Calculated properties

crystal	space group	theory	states at the Fermi level [per eV per atom]
Rb2BaInSb2	Pmc21, no. 26	r2SCAN+rVV10	0.25
Mn2AlB2	P4/mbm	DFT-r2SCAN	0.15
SrRh2Zn5	Immm, no. 71	DFT-r2SCAN	0.36
La2MgPd3Sn4	P-4m2	DFT-r2SCAN	0.39
Y2Cu2Ga	C2/c	DFT-r2SCAN	0.47
Sc5Ga2As	Amm2, no. 38	DFT-r2SCAN	0.57
AuTi2S4	Fd-3m, no. 227	DFT-r2SCAN	0.40
Pt2RhS6	C2/m, no. 12	r2SCAN+rVV10	0.36
Sc4Mo2Sn3C3	C2/c, no. 15	DFT-r2SCAN	0.23
Sr3Pd2Au2Ge4	Immm, no. 71	DFT-r2SCAN	0.50
SrCu2GaAl	Imm2, no. 44	DFT-r2SCAN	0.42
NbFe2Pt9	P4/mmm	DFT-r2SCAN	0.52
Sc4ZnS2	Cmcm, no. 63	DFT-r2SCAN	0.73
Sr2Pd4In3Bi	P-4m2, no. 115	DFT-r2SCAN	0.39
La6AgTe5	C2/m, no. 12	r2SCAN+rVV10	0.59
Y3Ga4Al2	C2/m, no. 12	DFT-r2SCAN	0.36